Calculated properties

NiSc2TiO6 [R3] by r2SCAN+U → unit cell volume (hexagonal axes, 30 atoms) 325.8 Å³
NaSnP [No. 186] by r2SCAN → unit cell volume 153.4 Å³, number of formula units Z 2, volume per atom 25.56 Å³
Rh3Ge5 [No. 14] by r2SCAN → unit cell volume 1043 Å³, number of formula units Z 8
Hf3S3Se2Te [No. 156] by rev-vdW-DF2 → unit cell volume 219.5 Å³, number of atoms in the cell 9, volume per atom 24.39 Å³
skutterudite EuOs4Sb12 by PBE+D3 → unit cell volume (Z = 2) 810.6 Å³
La2BiSn3O6Br3 [No. 8] by MACE-MPA-0 (machine-learned potential) → unit cell volume 619.9 Å³, number of formula units Z 2
Zn2In2O5 [R3m] by HSE06 → unit cell volume (hexagonal axes) 348.6 Å³, number of atoms in the cell 27, volume per atom 12.91 Å³
ordered In0.5Al0.5Se [No. 15] by r2SCAN+rVV10 → unit cell volume (16 atoms) 419.4 Å³
Ir3Rh [No. 123] by HISS → unit cell volume 54.82 Å³, number of formula units Z 1
SrCd2Sb2 [No. 164] by PBE → unit cell volume (5 atoms) 156.2 Å³
PbLu2Se4 [No. 119] by r2SCAN+rVV10 → unit cell volume (14 atoms) 385.7 Å³
YAgO2 [No. 166] by r2SCAN → unit cell volume (hexagonal axes) 197.8 Å³, number of formula units Z 3